| Compound | Symmetry | Case | Theory | Remark | Result |
|---|---|---|---|---|---|
| trigonal Ge1 Si1 Te3 | P3̄1m | 600 K | r2SCAN+rVV10 | metallic, and in good metals electrons carry most of the heat; the lattice part leaves out scattering by electrons, so may be too high | phononic part of the thermal conductivity for heat flow along the crystallographic a axis 1.5 W m⁻¹ K⁻¹; κ_lat (b axis) 1.5 W m⁻¹ K⁻¹; κ_lat (c axis) 0.54 W m⁻¹ K⁻¹ |
| monoclinic Li2 Rb2 Te4 Th1 | C2/m | - | r2SCAN+rVV10 | - | 46 component of the elastic stiffness tensor in Voigt notation 1.6 GPa |
| hcp xenon | - | - | r2SCAN+rVV10 | - | ΔEf -0.17 eV atom⁻¹ |
| orthorhombic Ga2 Pb1 Sn1 Sr3 | Imm2 | - | PET-OMAD-S (machine-learned potential) | - | lowest q = 0 optical phonon frequency ν_opt (minus sign if imaginary) 22.38 cm⁻¹ |